Simulation summary

[hybrid DFT (HSE06)] scheelite LiLuF₄: C33 = 172 GPa, C44 = 42.2 GPa, C66 = 26.0 GPa
[r²SCAN+rVV10] Ni2HfGa (space group Fm-3m): ΔHf = -0.57 eV/atom
[DFT (r2SCAN)] Mg-Pt-Cu compound Mg₃Pt₂Cu (space group Cmmm, orthorhombic): lowest zone-center optical phonon frequency (negative if imaginary) = 77.52 cm-1
[DFT (r2SCAN)] Sn-Cu compound SnCu (space group P6/mmm, hexagonal): ΔHf = 0.12 eV/atom
[hybrid DFT (HSE06)] K₃PaSi₂O₈ (space group P-3m1, trigonal): calculated direct band gap = 4.32 eV, calculated SOC-corrected band gap = 4.20 eV, calculated Eg^dir (with SOC) = 4.21 eV
[DFT (PBEsol)] tantalum molybdenum carbide (TaMo₂C) (space group P6₃/mmc, hexagonal): ΔHf = -0.06 eV/atom
[hybrid DFT (HSE06)] LaBiO₂I₂ (space group P4mm, tetragonal): calculated VBM–CBM gap = 2.33 eV
[DFT (r2SCAN)] strontium thorium fluoride (SrThF₆) (space group Fm-3m, cubic): average QTAIM atomic volume of Sr = 17.9 Å³, average QTAIM atomic volume of Th = 18.8 Å³, average QTAIM atomic volume of F = 19.1 Å³
[DFT (r2SCAN)] hafnium nitride (Hf₄N₃) (space group R3m, rhombohedral): mass density = 13.55 g/cc, energy above the lowest-energy combination of other phases = 53 meV atom⁻¹, atomisation energy per atom = 7.33 eV/atom, density of states at the Fermi level = 0.38 per eV per atom
[DFT (r2SCAN)] BaCu2GeS4 (space group P3121), (10-12) surface, ending in CuS2 over Ge, from the bulk band edges: surface electron affinity = 3.42 eV
[r²SCAN+rVV10] TiSeS (space group P21/m): Ti 3d PDOS at EF (states/eV/Ti atom) = 0.16, Se 4p PDOS at EF (states/eV/Se atom) = 0.043, S 3p PDOS at EF (states/eV/S atom) = 0.031
[DFT (PBEsol)] bismuth gallium oxide (BiGaO₃) (space group Cm, monoclinic), at 12 GPa: lowest zone-center optical phonon frequency (negative if imaginary) = 59.07 cm-1, mean electronic dielectric constant ε∞ = 6.156, orientationally averaged refractive index in the long-wavelength limit = 2.481
[DFT (r2SCAN)] MgScO(BO₃) (space group Pmc2₁, orthorhombic): static relative permittivity = 11.8
[r²SCAN+rVV10] thallium palladium bromide (TlPdBr₃) (space group C2/c, monoclinic): occupied Br 4p band centre relative to the VBM = -2.60 eV
[RS-DDH] C₂N₂ (space group Pbca, orthorhombic), at 0.5 GPa: calculated VBM–CBM gap = 8.30 eV
[DFT (PBEsol)] Mn-Fe-Ni compound Mn₂Fe₃Ni₃ (space group P4mm, tetragonal) (remark: doubtful: the cells may be in different spin or electronic states, so their differences needn't come from the stated change): near-Fermi-level density of states (DOS, window half-width ≈ 0.4 eV) = 1.063 states/eV per atom, spin polarization near EF = 32.83 %, largest local spin magnetic moment μ_spin = 2.791 Bohr magnetons